First-principles data

DFT-PBEsol run on C₂Si₅ [R3m, #160] finished: volume of the unit cell (hexagonal axes, Z = 6) = 558.8 Å³